DFT results

Cl6 In2 Na1 Y1 (R3, No. 146) was studied in HSE06, where its conventional cell volume (hexagonal axes) equals 913.7 Å³ and its number of atoms in the cell equals 30.
Be1 Cu2 S4 Si1 (I-42m, No. 121) was studied in PBEsol, where its conventional cell volume equals 260.8 Å³ and its number of formula units Z equals 2.
Within OFR2, AuSnBi (F-43m) is found to have a conventional cell volume of 317.8 Å³, a number of formula units Z of 4 and a volume per atom of 26.48 Å³.
SrSnO3 (strontium tin oxide) (R-3, No. 148) was studied in PBEsol, where its conventional cell volume (hexagonal axes, 30 atoms) equals 438.6 Å³.
Within PET-MAD-S 1.6 (machine-learned potential), Ga2 Na2 Se1 Te3 (Fmm2, No. 42) is found to have a conventional cell volume of 883.4 Å³, a number of formula units Z of 4 and a volume per atom of 27.61 Å³.
Ag1 In1 Se1 Te1 (P21, No. 4) was studied in MACE-MPA-0 (machine-learned potential), where its conventional cell volume (16 atoms) equals 514.3 Å³.
Within r²SCAN+rVV10, HgAl2Se4 (Fd-3m) is found to have a conventional cell volume (Z = 8) of 1276 Å³ and a volume per atom of 22.78 Å³.
Within r2SCAN, Li5 S4 Sb1 (Immm, No. 71) is found to have a conventional cell volume of 371.4 Å³ and a number of atoms in the cell of 20.
CuZnGaSe3 (Cc) was studied in PET-OMat-S (machine-learned potential), where its conventional cell volume equals 551.4 Å³ and its number of formula units Z equals 4.
Nb1 O4 Si1 (P1, No. 1) was studied in r²SCAN+rVV10, where its conventional cell volume equals 969.8 Å³ and its number of atoms in the cell equals 72.
Within r2SCAN, In3 La3 O12 Sc2 (R3, No. 146) is found to have a conventional cell volume (hexagonal axes, 60 atoms) of 880.3 Å³.
Cu2 O3 V1 (C2/m, No. 12) was studied in r²SCAN+U, where its conventional cell volume equals 533.3 Å³ and its number of formula units Z equals 8.
C1 Si3 (R3m, No. 160) was studied in MACE-MPA-0 (machine-learned potential), where its conventional cell volume (hexagonal axes, 12 atoms) equals 176.1 Å³.
Within PBEsol, C1 Ge2 Sn3 (P3m1, No. 156) is found to have a conventional cell volume of 144.9 Å³ and a number of formula units Z of 1.
Within PBEsol, Li2CdGe (Fm-3m) is found to have a conventional cell volume (16 atoms) of 255.1 Å³ and a volume per atom of 15.94 Å³.
Within SevenNet-l3i5 (machine-learned potential), zinc-blende cadmium(II) sulfide (F-43m, No. 216) is found to have a conventional cell volume of 209.6 Å³ and a number of atoms in the cell of 8.
Within LDA, Na2PbGeTe2Se2 (Fmm2) is found to have a conventional cell volume (Z = 4) of 842.2 Å³ and a volume per atom of 26.32 Å³.
cubic germanium monotelluride (Fm-3m, No. 225) was studied in PBEsol, where its conventional cell volume equals 204.7 Å³ and its number of formula units Z equals 4.
Ca1 Ni1 Si2 (C2/m, No. 12) was studied in HSE06, where its conventional cell volume equals 139.7 Å³ and its number of atoms in the cell equals 8.
Within r2SCAN, ScRhTe (F-43m) is found to have a conventional cell volume (Z = 4) of 247.2 Å³ and a volume per atom of 20.60 Å³.
ZnWSe4 (Pnc2) was studied in PET-OMat-S (machine-learned potential), where its conventional cell volume equals 265.1 Å³, its number of formula units Z equals 2 and its volume per atom equals 22.09 Å³.
Ca3La2Mg4 (P-3m1) was studied in r2SCAN, where its conventional cell volume (9 atoms) equals 295.4 Å³.
Within PET-OMAD-S (machine-learned potential), B1 Ga1 Sb2 (R3m, No. 160) is found to have a conventional cell volume (hexagonal axes, 12 atoms) of 273.3 Å³ and a volume per atom of 22.77 Å³.
N1 Sc1 Ti1 (P-6m2, No. 187) was studied in r2SCAN, where its conventional cell volume equals 83.47 Å³ and its number of formula units Z equals 2.